{"compound": "Ta4FeGe3", "space_group": "I4/mcm", "method": "r²SCAN", "DOS(EF) [per eV per atom]": 0.42}
{"compound": "double hexagonal close-packed iron(I) hydride", "method": "r²SCAN", "bulk modulus under hydrostatic loading [GPa]": 149, "experiment": "FeH (phase not stated): bulk modulus = 121 GPa (298 K, DAC XRD compression)"}
{"compound": "tetragonal ordered Hf0.25Zr0.75H2", "space_group": "I4/mmm", "method": "PBEsol", "formation energy [eV per atom]": -0.65}
{"compound": "orthorhombic CuPtSnS4", "space_group": "Imma", "method": "r²SCAN", "occupation n_3d per Cu atom": 9.7, "mean energy of the filled copper 3d states measured from the Fermi level [eV]": -2.85, "occupation n_5d per Pt atom": 8.5, "mean energy of the filled platinum 5d states measured from the Fermi level [eV]": -4.55, "occupation n_5s per Sn atom": 1.3, "mean energy of the filled tin 5s states measured from the Fermi level [eV]": -9.13}
{"compound": "triclinic ZrF4 (zirconium(IV) fluoride)", "space_group": "P-1", "method": "r²SCAN", "elastic constant C24 [GPa]": -10.8, "elastic constant C25 [GPa]": -7.7, "elastic constant C26 [GPa]": -12.2, "elastic constant C34 [GPa]": -1.5, "elastic constant C35 [GPa]": -17.0, "elastic constant C36 [GPa]": -29.7}
{"compound": "AgSbTe2", "space_group": "R-3m", "method": "HSE06 + SOC", "intrinsic electrical conductivity in the a direction divided by the relaxation time at 300 K [×10¹⁸ per Ω m s]": 55, "intrinsic electrical conductivity in the a direction divided by the relaxation time at 600 K [×10¹⁸ per Ω m s]": 70, "intrinsic electrical conductivity in the a direction divided by the relaxation time at 900 K [×10¹⁸ per Ω m s]": 88, "undoped conductivity σ along lattice vector c divided by scattering time τ at 300 K [×10¹⁸ per Ω m s]": 55, "undoped conductivity σ along lattice vector c divided by scattering time τ at 600 K [×10¹⁸ per Ω m s]": 70, "undoped conductivity σ along lattice vector c divided by scattering time τ at 900 K [×10¹⁸ per Ω m s]": 89}
{"compound": "orthorhombic Li2AgSnF8", "space_group": "Cmmm", "method": "r²SCAN", "VB1–VB2 splitting in the spin channel of the VBM [eV]": 0.26}
{"compound": "Si (elemental silicon)", "system": "complex formed by substitutional Al and a H interstitial defect", "method": "r²SCAN", "complex binding energy (energy cost of separating the pair) for (Al_Si–H_i)^{0} from Al_Si^{1-} + H_i^{1+} [eV]": 1.01}
{"compound": "Ca3Fe2Re2O12", "space_group": "P1", "method": "r2SCAN+U", "theoretical smallest direct gap [eV]": 0.75, "theoretical band gap in the presence of spin-orbit coupling [eV]": 0.54}
{"compound": "tetragonal FeCoPt2", "space_group": "P4/mmm", "method": "r²SCAN", "worst-axis resistivity scaling figure of merit ρ0 × λ [×10⁻¹⁶ Ω m²]": 11.1, "current spin polarization [%]": 56}
{"compound": "brunogeierite (iron(II) orthogermanate)", "method": "Boltzmann equation in r2SCAN+U", "remark": "without scattering by spins", "lattice thermal conductivity along the least conductive direction at 300 K (BTE, r2SCAN+U) [W/m·K]": 12.72, "average κ_lat (r2SCAN+U, 300 K) [W/m·K]": 13.4}
{"compound": "cubic BP(110) deposited on cubic YN(100)", "method": "r2SCAN+rVV10", "work of separation [J m-2]": 0.60, "closest atomic contact across the interface [Å]": 2.95, "interfacial dipole energy [eV]": 1.32}